DFT results

Tl2CaF4 [I4/mmm]
functional: HSE06 hybrid DFT
computed direct band gap: 4.73 eV